Simulation summary

DFT (PBEsol) gives CdZnO2 (space group Pmc21) a unit cell volume of 111.2 Å³ and a number of formula units Z of 2.

PET-OMat-S (machine-learned potential) predicts that Ti5WCo4 (space group P4/mmm) has a unit cell volume (Z = 1) of 138.1 Å³.

PET-OMat-S (machine-learned potential) gives face-centered cubic Cd a unit cell volume of 90.67 Å³, a number of atoms in the cell of 4 and a volume per atom of 22.67 Å³.

N12 predicts that SrReSi (space group P4/nmm) has a unit cell volume (Z = 2) of 135.3 Å³ and a volume per atom of 22.55 Å³.

DFT (r2SCAN) predicts that SrAuPtSi2 (space group I-4m2) has a unit cell volume of 191.1 Å³ and a number of atoms in the cell of 10.

PET-OMAD-S+D3(BJ) (machine-learned potential) gives AsSeCl (space group R3m) a unit cell volume (hexagonal axes) of 202.3 Å³ and a number of formula units Z of 3.

DFT (r2SCAN) predicts that MoNiRu2 (space group P4/mmm) has a unit cell volume (4 atoms) of 52.88 Å³.

DFT (r2SCAN) gives Sr5La2Pd17 (space group Cmm2) a unit cell volume (48 atoms) of 948.0 Å³ and a volume per atom of 19.75 Å³.

DFT (r2SCAN) predicts that NiIr5S8 (space group F-43m) has a unit cell volume of 931.8 Å³ and a number of atoms in the cell of 56.

r2SCAN+rVV10 predicts that NaAs4O6At (space group P6/mmm) has a unit cell volume of 216.5 Å³ and a number of formula units Z of 1.

DFT (r2SCAN) gives TiV2S4 (space group Pmna) a unit cell volume of 234.4 Å³ and a number of atoms in the cell of 14.

DFT (r2SCAN) gives CrIr3 (space group P2/m) (remark: not the ground state) a unit cell volume (4 atoms) of 55.60 Å³ and a volume per atom of 13.90 Å³.

DFT (r2SCAN) predicts that cubic CaVO3 (space group Pm-3m) (remark: doubtful) has a unit cell volume (Z = 1) of 54.16 Å³ and a volume per atom of 10.83 Å³.

PET-OMat-S (machine-learned potential) gives Mg6S5Se (space group C222) a unit cell volume (Z = 2) of 568.9 Å³ and a volume per atom of 23.70 Å³.

r2SCAN+rVV10 gives BaTiSe3 (space group Pnma) a unit cell volume of 510.6 Å³ and a number of atoms in the cell of 20.

hybrid DFT (HSE06) predicts that CdZn4Se5 (space group I-4m2) has a unit cell volume (20 atoms) of 484.9 Å³.

DFT (r2SCAN) gives Mg2Ni3Be (space group R-3m) a unit cell volume (hexagonal axes, 18 atoms) of 221.0 Å³ and a volume per atom of 12.28 Å³.

PBE+D3(BJ) predicts that Zr2Se3S3 (space group Pm) has a unit cell volume of 174.1 Å³ and a number of formula units Z of 1.

DFT (PBEsol) predicts that AgSn4 (space group P-6m2) has a unit cell volume of 243.4 Å³, a number of atoms in the cell of 10 and a volume per atom of 24.34 Å³.

DFT (PBEsol) predicts that SrIn2Se4 (space group I422) has a unit cell volume of 395.8 Å³ and a number of formula units Z of 2.

rev-vdW-DF2 gives NaSn (space group Cmcm) a unit cell volume of 222.1 Å³ and a number of formula units Z of 4.

SOGGA11 gives LaAuGa6 (space group P4/mmm) a unit cell volume (Z = 1) of 163.5 Å³.

PET-OMat-S (machine-learned potential) gives Pt5PdGe2Si (space group Amm2) a unit cell volume of 278.5 Å³ and a number of atoms in the cell of 18.

hybrid DFT (HSE06) predicts that zavaritskite (BiOF) (space group P4/nmm) has a unit cell volume of 87.18 Å³, a number of atoms in the cell of 6 and a volume per atom of 14.53 Å³.